Simulation summary

r2SCAN run on CuNi₅B₂ in #71 finished: intraband plasma frequency = 4.28 eV, rms Fermi velocity ⟨v_F²⟩^(1/2) = 4.15 ×10⁵ m/s, λ × ρ_0 = 11.6 ×10⁻¹⁶ Ω m², minimum plasma energy ħω_p = 3.82 eV, maximum plasma frequency = 4.83 eV, resistivity × MFP along the best axis = 9.22 ×10⁻¹⁶ Ω m²
r2SCAN run on ZnPdTi in #40 finished: intraband plasma frequency = 2.56 eV, rms Fermi velocity ⟨v_F²⟩^(1/2) = 3.01 ×10⁵ m/s, λ × ρ_0 = 23.1 ×10⁻¹⁶ Ω m², minimum plasma energy ħω_p = 1.74 eV, maximum plasma frequency = 3.29 eV, resistivity × MFP along the best axis = 14.5 ×10⁻¹⁶ Ω m²
r2SCAN run on Sn₄Cu₃IrSr₂ in #115 finished: intraband plasma frequency = 4.76 eV, rms Fermi velocity ⟨v_F²⟩^(1/2) = 6.42 ×10⁵ m/s, λ × ρ_0 = 14.9 ×10⁻¹⁶ Ω m², minimum plasma energy ħω_p = 2.06 eV, maximum plasma frequency = 5.65 eV, resistivity × MFP along the best axis = 10.7 ×10⁻¹⁶ Ω m²
r2SCAN run on PdMgLa₂ in #123 finished: intraband plasma frequency = 3.88 eV, rms Fermi velocity ⟨v_F²⟩^(1/2) = 4.47 ×10⁵ m/s, λ × ρ_0 = 15.5 ×10⁻¹⁶ Ω m², minimum plasma energy ħω_p = 3.68 eV, maximum plasma frequency = 3.97 eV, resistivity × MFP along the best axis = 14.2 ×10⁻¹⁶ Ω m²
r2SCAN run on Mn₂Te₃ in #193 finished: intraband plasma frequency = 2.64 eV, rms Fermi velocity ⟨v_F²⟩^(1/2) = 4.86 ×10⁵ m/s, λ × ρ_0 = 37.0 ×10⁻¹⁶ Ω m², minimum plasma energy ħω_p = 2.41 eV, maximum plasma frequency = 3.06 eV, resistivity × MFP along the best axis = 28.8 ×10⁻¹⁶ Ω m²
r2SCAN run on AgPtPdY in #47 finished: intraband plasma frequency = 3.56 eV, rms Fermi velocity ⟨v_F²⟩^(1/2) = 6.92 ×10⁵ m/s, λ × ρ_0 = 31.0 ×10⁻¹⁶ Ω m², minimum plasma energy ħω_p = 3.40 eV, maximum plasma frequency = 3.71 eV, resistivity × MFP along the best axis = 29.2 ×10⁻¹⁶ Ω m²
r2SCAN run on LaRuRhB2 in F222 finished: intraband plasma frequency = 3.17 eV, rms Fermi velocity ⟨v_F²⟩^(1/2) = 4.90 ×10⁵ m/s, λ × ρ_0 = 24.7 ×10⁻¹⁶ Ω m², minimum plasma energy ħω_p = 2.68 eV, maximum plasma frequency = 3.71 eV, resistivity × MFP along the best axis = 18.0 ×10⁻¹⁶ Ω m²
r2SCAN run on NiCu₂SbS₄ in #121 finished: intraband plasma frequency = 1.70 eV, rms Fermi velocity ⟨v_F²⟩^(1/2) = 2.70 ×10⁵ m/s, λ × ρ_0 = 49.2 ×10⁻¹⁶ Ω m², minimum plasma energy ħω_p = 1.25 eV, maximum plasma frequency = 1.88 eV, resistivity × MFP along the best axis = 40.9 ×10⁻¹⁶ Ω m²
r2SCAN run on SnPt₆Fe in #123 finished: intraband plasma frequency = 2.99 eV, rms Fermi velocity ⟨v_F²⟩^(1/2) = 3.30 ×10⁵ m/s, λ × ρ_0 = 19.7 ×10⁻¹⁶ Ω m², minimum plasma energy ħω_p = 2.88 eV, maximum plasma frequency = 3.04 eV, resistivity × MFP along the best axis = 18.9 ×10⁻¹⁶ Ω m²
r²SCAN+rVV10 run on BiRhBa in #12 finished: intraband plasma frequency = 2.35 eV, rms Fermi velocity ⟨v_F²⟩^(1/2) = 4.02 ×10⁵ m/s, λ × ρ_0 = 38.1 ×10⁻¹⁶ Ω m², minimum plasma energy ħω_p = 1.97 eV, maximum plasma frequency = 2.59 eV, resistivity × MFP along the best axis = 32.4 ×10⁻¹⁶ Ω m²
r2SCAN run on Al₂GaAg in #123 finished: intraband plasma frequency = 9.51 eV, rms Fermi velocity ⟨v_F²⟩^(1/2) = 13.8 ×10⁵ m/s, λ × ρ_0 = 7.93 ×10⁻¹⁶ Ω m², minimum plasma energy ħω_p = 8.15 eV, maximum plasma frequency = 10.12 eV, resistivity × MFP along the best axis = 7.14 ×10⁻¹⁶ Ω m²
r2SCAN run on Zn₂Pd₃Mn in #123 finished: intraband plasma frequency = 4.11 eV, rms Fermi velocity ⟨v_F²⟩^(1/2) = 6.59 ×10⁵ m/s, λ × ρ_0 = 20.5 ×10⁻¹⁶ Ω m², minimum plasma energy ħω_p = 3.94 eV, maximum plasma frequency = 4.43 eV, resistivity × MFP along the best axis = 17.5 ×10⁻¹⁶ Ω m²